r²SCAN gives AgZn2AlS4 (I-42m) a unit-cell volume of 325.5 Å³ and a number of atoms in the cell of 16.
BEEF-vdW predicts that Ge (#12) has a unit cell volume of 312.8 Å³ and a number of atoms in the cell of 12.
r²SCAN gives Pt$_2$Si$_3$ (#194) a unit cell volume of 159.0 Å³ and a number of atoms in the cell of 10.
GFN1-xTB (tight binding) gives InGa3N4 (Pmm2) a unit cell volume (8 atoms) of 110.6 Å³.
AM05 gives TiTaGe (#139) a cell volume of 199.7 Å³ and a number of formula units Z of 4.
PET-OMAD-S (machine-learned potential) predicts that Nb$_2$WB$_6$ (#166) has a unit cell volume (hexagonal axes) of 241.5 Å³ and a number of formula units Z of 3.
r²SCAN gives spinel CuRh$_2$Se$_4$ a volume of the conventional unit cell (Z = 8) of 1093 Å³.
r2SCAN+rVV10 gives LaHfNbO$_5$ (#4) a conventional cell volume (32 atoms) of 418.6 Å³.
MACE-MPA-0 (machine-learned potential) gives Mg$_3$Ga$_2$O$_6$ (#160) a unit-cell volume (hexagonal axes) of 380.1 Å³ and a number of formula units Z of 3.
PBE predicts that InGaN$_2$ (#122) has a cell volume V of 220.2 Å³ and a number of formula units Z of 4.
r²SCAN gives Co$_3$Cu$_5$ (#166) a cell volume V (hexagonal axes) of 270.7 Å³, a number of formula units Z of 3 and a volume per atom of 11.28 Å³.
HSE06 predicts that Li$_2$PtSb (#216) has a conventional cell volume of 248.5 Å³ and a number of atoms in the cell of 16.